| Compound | Symmetry | Functional | Remark | Magnetic moment [μB per formula unit] |
|---|---|---|---|---|
| Sr2MnSnO6 | I4/m | SOGGA | other calculations of this phase find no net moment | 3.0 |